Calculated properties

crystal & symmetry & method & hole polaron level above the VBM [eV] & self-trapping energy for holes [eV] \\
\hline
TlBC$_{4}$N$_{4}$ & I4$_{1}$/a & r2SCAN+rVV10 & 2.41 & 1.11 \\